First-principles data

Compound, Space group, System, Theory, Remark, Result
CrVO4-III, -, "temperature: 300, grain: 50, mass of: V, mass: 31.0", "Boltzmann equation in r2SCAN+U, with V's mass set to 31", without scattering by spins, "lattice thermal conductivity along the b axis at 300 K (BTE, r2SCAN+U) with the atomic mass of one element modified 27.07 W/mK; r²SCAN+U Boltzmann transport lattice thermal conductivity κ_lat along c at 300 K with one element assigned a different mass 30.88 W/mK; r2SCAN+U mean phonon thermal conductivity κph from the Boltzmann transport equation for 50 nm grains at 300 K with the mass of one atomic species altered 12.53 W/mK"
monoclinic BaBiAlO4, P2_1/m, at 300 K, r²SCAN, -, lattice contribution to the thermal conductivity along a within one grain of size 100 nm 0.70 W/mK; intragranular κ_lat along the b axis (grain size 100 nm) 1.4 W/mK; intragranular κ_lat along the c axis (grain size 100 nm) 0.82 W/mK